Simulation summary

formula  symmetry  method  m_e* [m₀]
Ag3 Ir1 Nb2 S6  R-3m  r2SCAN+rVV10  0.52